Calculated properties

Ta3ReSb12O32 (P1) by DFT (r2SCAN) → conventional cell volume (Z = 1) 638.9 Å³, volume per atom 13.31 Å³
rock-salt silicon carbide (Fm-3m) by DFT (r2SCAN) → conventional cell volume 65.46 Å³, number of atoms in the cell 8
Na8Ca2Zr26N39 (P1) by DFT (r2SCAN) → conventional cell volume 1013 Å³, number of atoms in the cell 75, volume per atom 13.51 Å³
zinc metasilicate (ZnSiO3) (Imm2) by DFT (PBE) → conventional cell volume 181.2 Å³, number of formula units Z 4
CuTlSe2 (P-4m2) by PET-OMAD-S (machine-learned potential) → conventional cell volume (Z = 1) 100.5 Å³
olivine-type Mg2SiS4 by DFT (r2SCAN) → conventional cell volume (Z = 4) 560.6 Å³
Ga4P2AsSb (Amm2) by PBEsol+D3(BJ) → conventional cell volume (16 atoms) 359.0 Å³
cubic perovskite NaMoO3 by r²SCAN+rVV10 → conventional cell volume 57.45 Å³, number of atoms in the cell 5
L12 TiIr3 (Pm-3m) by DFT (r2SCAN) → conventional cell volume (Z = 1) 57.12 Å³, volume per atom 14.28 Å³
AuCuBi2O2Se2 (P-4m2) by hybrid DFT (HSE06) → conventional cell volume (8 atoms) 145.1 Å³
distorted inverse spinel lithium copper vanadate by r²SCAN+U → conventional cell volume (28 atoms) 284.2 Å³, volume per atom 10.15 Å³
In4PAs3 (Pc) by GFN1-xTB (tight binding) → conventional cell volume 442.6 Å³, number of atoms in the cell 16, volume per atom 27.66 Å³
AuCu (Pm-3m) by MACE-MPA-0 (machine-learned potential) → conventional cell volume 30.25 Å³, number of formula units Z 1
BHS2 (Cc) by DFT (r2SCAN) → conventional cell volume (Z = 4) 222.9 Å³
AgAuBr2 (C2/m) by DFT (r2SCAN) → conventional cell volume 224.5 Å³, number of atoms in the cell 8
Ge3Sn (Cm) by DFT (r2SCAN) → conventional cell volume (24 atoms) 617.8 Å³
Ir2Co3PtAl2 (Pmmm) by hybrid DFT (HSE06) → conventional cell volume (8 atoms) 107.4 Å³
Cd7S3SeTe3 (R3m) by SevenNet-0 (machine-learned potential) → conventional cell volume (hexagonal axes) 1033 Å³, number of formula units Z 3
AuGa2 (Fm-3m) by PBEsol, at 300 K with vibrations, on the crystal relaxed again in that → conventional cell volume (12 atoms) 228.5 Å³
K2RuBr6 (C2/m) by PET-OMat-S (machine-learned potential) → conventional cell volume (Z = 2) 585.9 Å³
scrutinyite (lead dioxide) by MACE-MPA-0 (machine-learned potential) → conventional cell volume 172.8 Å³, number of atoms in the cell 12, volume per atom 14.40 Å³
C4S6 (P21/c) by rVV10 → conventional cell volume 381.9 Å³, number of formula units Z 2, volume per atom 19.10 Å³
RbScO2 (R-3m) by DFT (PBEsol) → conventional cell volume (hexagonal axes) 173.2 Å³, number of formula units Z 3
KTl2YBr6 (R3) by r²SCAN+rVV10 → conventional cell volume (hexagonal axes, Z = 3) 1090 Å³